formula; symmetry; theory; calculated derivative of the energy gap with respect to ln V [eV]; hydrostatic pressure coefficient of E_g [meV per GPa]; calculated hydrostatic deformation potential of the lowest direct gap (dE_g^dir/dlnV) [eV]
Sb2O3; P2_1, monoclinic; r2SCAN+rVV10; 2.79; -124.7; 3.16